Simulation summary

With r2SCAN, we obtain for Mn3Ge2 (R-3m) (remark: metallic, and in good metals electrons carry most of the heat) a K/μ of 1.03, a longitudinal wave velocity of 4.93 km/s, a vt of 3.21 km/s, an average speed of sound of 3.51 km/s, a Debye temperature TD of 424 K and a κ_min of 1.0 W m-1 K-1.

With r2SCAN, we obtain for Al₂Bi₅O₁₂ (#12) (remark: metallic, and in good metals electrons carry most of the heat) a K/μ of 2.65, a longitudinal wave velocity of 4.80 km/s, a vt of 2.40 km/s, an average speed of sound of 2.70 km/s, a Debye temperature TD of 340 K and a κ_min of 0.96 W m-1 K-1.

Calculations on AgAl₄Zn₃ (#12) with r2SCAN (remark: metallic, and in good metals electrons carry most of the heat) yield a K/μ of 3.45, a longitudinal wave velocity of 4.79 km/s, a vt of 2.19 km/s, an average speed of sound of 2.47 km/s, a Debye temperature TD of 295 K and a κ_min of 0.82 W m-1 K-1.

Calculations on Au₂Mg₃Pd₂ (#12) with r2SCAN (remark: metallic, and in good metals electrons carry most of the heat) yield a K/μ of 3.00, a longitudinal wave velocity of 3.96 km/s, a vt of 1.90 km/s, an average speed of sound of 2.14 km/s, a Debye temperature TD of 250 K and a κ_min of 0.67 W m-1 K-1.

With r2SCAN+rVV10, we obtain for Ba5PdSe4 (I4/mmm) a K/μ of 1.76, a longitudinal wave velocity of 3.63 km/s, a vt of 2.06 km/s, an average speed of sound of 2.29 km/s, a Debye temperature TD of 208 K and a κ_min of 0.40 W m-1 K-1.

Calculations on Li3Nd2(BO3)3 (P21/c) with r2SCAN yield a K/μ of 2.43, a longitudinal wave velocity of 6.11 km/s, a vt of 3.15 km/s, an average speed of sound of 3.52 km/s, a Debye temperature TD of 482 K and a κ_min of 1.5 W m-1 K-1.

Calculations on B₂GaLi₃O₆ (#2) with r2SCAN yield a K/μ of 1.80, a longitudinal wave velocity of 6.54 km/s, a vt of 3.69 km/s, an average speed of sound of 4.11 km/s, a Debye temperature TD of 574 K and a κ_min of 1.7 W m-1 K-1.

With r2SCAN, we obtain for FeSiV₂ (#40) (remark: metallic, and in good metals electrons carry most of the heat) a K/μ of 1.47, a longitudinal wave velocity of 7.25 km/s, a vt of 4.33 km/s, an average speed of sound of 4.79 km/s, a Debye temperature TD of 622 K and a κ_min of 1.7 W m-1 K-1.

With r2SCAN, we obtain for C₄Nb₃Sc₂ (#12) (remark: metallic, and in good metals electrons carry most of the heat) a K/μ of 1.44, a longitudinal wave velocity of 8.05 km/s, a vt of 4.83 km/s, an average speed of sound of 5.35 km/s, a Debye temperature TD of 678 K and a κ_min of 1.8 W m-1 K-1.

Calculations on Pd₂RhSc₄Zn (#166) with r2SCAN (remark: metallic, and in good metals electrons carry most of the heat) yield a K/μ of 2.62, a longitudinal wave velocity of 5.12 km/s, a vt of 2.58 km/s, an average speed of sound of 2.89 km/s, a Debye temperature TD of 330 K and a κ_min of 0.84 W m-1 K-1.

Calculations on C12H24Si3 (Fdd2) with r2SCAN+rVV10 yield a K/μ of 2.17, a longitudinal wave velocity of 3.66 km/s, a vt of 1.96 km/s, an average speed of sound of 2.18 km/s, a Debye temperature TD of 299 K and a κ_min of 0.89 W m-1 K-1.

Calculations on CuMg₁₄Nb (#187) with r2SCAN (remark: metallic, and in good metals electrons carry most of the heat) yield a K/μ of 1.74, a longitudinal wave velocity of 5.63 km/s, a vt of 3.21 km/s, an average speed of sound of 3.57 km/s, a Debye temperature TD of 386 K and a κ_min of 0.88 W m-1 K-1.

Calculations on Ba₂Ca₃Pd₂ (#12) with r2SCAN (remark: metallic, and in good metals electrons carry most of the heat) yield a K/μ of 1.93, a longitudinal wave velocity of 2.89 km/s, a vt of 1.60 km/s, an average speed of sound of 1.78 km/s, a Debye temperature TD of 162 K and a κ_min of 0.32 W m-1 K-1.

With r2SCAN, we obtain for Ir₂Sb₂TaY (#31) a K/μ of 2.12, a longitudinal wave velocity of 4.50 km/s, a vt of 2.42 km/s, an average speed of sound of 2.70 km/s, a Debye temperature TD of 289 K and a κ_min of 0.67 W m-1 K-1.

Calculations on IrPPr (#109) with r2SCAN (remark: metallic, and in good metals electrons carry most of the heat) yield a K/μ of 2.98, a longitudinal wave velocity of 4.58 km/s, a vt of 2.21 km/s, an average speed of sound of 2.48 km/s, a Debye temperature TD of 271 K and a κ_min of 0.67 W m-1 K-1.

With r2SCAN+U, we obtain for H₆LiMn₃O₂₄Se₈ (#148) a K/μ of 1.58, a longitudinal wave velocity of 4.31 km/s, a vt of 2.53 km/s, an average speed of sound of 2.80 km/s, a Debye temperature TD of 357 K and a κ_min of 0.96 W m-1 K-1.